Simulation summary

Within EAM (force field), Pd3Cu4 [Fmmm] (remark: doubtful: it relaxed to a cell whose proportions differ from the given one's by over 8%) is found to have a unit cell volume of 371.8 Å³, a number of formula units Z of 4 and a volume per atom of 13.28 Å³.